Compound; Symmetry; Method; Energy of the lowest plasmon for the best-conducting or the mean polarisation [eV]
TiMo2; I4/mmm; r2SCAN+D4, for the best-conducting or the mean polarisation; 11.13